Calculated properties

formula  symmetry  method  result
Ba1 Cu1 In1 Zn1  R3m, rhombohedral  r2SCAN+SOC  cell volume (hexagonal axes, 12 atoms) 314.6 Å³
Dy6 Ni16 Si7  Pmm2, orthorhombic  r2SCAN meta-GGA  unit cell volume 426.6 Å³; number of formula units Z 1